| Crystal | Symmetry | Case | Functional | Remark | Result |
|---|---|---|---|---|---|
| amorphous silicon aluminum yttrium boron oxynitride (Al/(Si+Al+Y+B) = 0.26, Y/(Si+Al+Y+B) = 0.14, B/(Si+Al+Y+B) = 0.06, N/(N+O) = 0.45) | - | - | r2SCAN+rVV10 | a learned potential made the glass | high-frequency relative permittivity (ε∞) 3.41; relative permittivity εr (static) 9.42 |
| Be2Zn2S3Se | P3m1, no. 156 | - | PET-MAD-S 1.6 (machine-learned potential) | - | formation energy -1.01 eV per atom |
| CdI2-type SiS2 | P-3m1 | +1.5% biaxial strain in the (0001) plane | rVV10 | - | wavenumber of the lowest-lying optical phonon at the Brillouin zone centre (negative if imaginary) 219.8 cm^-1 |
| BaYAgSe2S | Cmcm, no. 63 | free carriers (electrons) | r2SCAN + SOC | - | Seebeck coefficient at 600 K and a carrier concentration of 1e+18 cm⁻³ -535 uV/K; Seebeck coefficient at 600 K and a carrier concentration of 1e+19 cm⁻³ -338 uV/K; Seebeck coefficient at 600 K and a carrier concentration of 1e+20 cm⁻³ -158 uV/K; Seebeck coefficient at 600 K and a carrier concentration of 1e+21 cm⁻³ -48 uV/K |